Calculated properties

Task: estimate the r²SCAN+rVV10 result for rhombohedral magnesium indium selenide [R-3m].
Answer: unit cell volume (hexagonal axes, Z = 3) 567.0 Å³

Task: estimate the MACE-MPA-0 (machine-learned potential) result for YLuO3 [P3m1].
Answer: unit cell volume (5 atoms) 66.34 Å³